First-principles data

Within PET-OMat-S (machine-learned potential), Sn$_2$ZrHfO$_8$ (P422) is found to have a volume of the unit cell of 138.0 Å³ and a number of atoms in the cell of 12. ordered Sn$_{0.125}$Si$_{0.875}$ (P$\bar{4}$m2) was studied in LDA, where its unit cell volume (8 atoms) equals 168.9 Å³. rock-salt CaO was studied in r2SCAN, where its unit-cell volume equals 110.2 Å³, its number of atoms in the cell equals 8 and its volume per atom equals 13.78 Å³. CdAgCuGeS$_2$Te$_2$ (C2) was studied in HISS, where its volume of the conventional unit cell equals 408.1 Å³, its number of atoms in the cell equals 16 and its volume per atom equals 25.51 Å³. Within r2SCAN+rVV10, ZnMg$_3$N$_2$F$_2$ (Imm2) is found to have a volume of the unit cell (16 atoms) of 172.2 Å³. CrO$_5$S (C2/c) was studied in r2SCAN+U, where its cell volume equals 321.7 Å³, its number of formula units Z equals 4 and its volume per atom equals 11.49 Å³. TaS$_2$Cl$_2$ (C2/m) was studied in r2SCAN+rVV10, where its volume of the conventional unit cell (Z = 4) equals 429.6 Å³ and its volume per atom equals 21.48 Å³. Sn$_2$LiAs$_2$ (R$\bar{3}$m) was studied in r2SCAN, where its unit-cell volume (hexagonal axes) equals 356.6 Å³ and its number of atoms in the cell equals 15.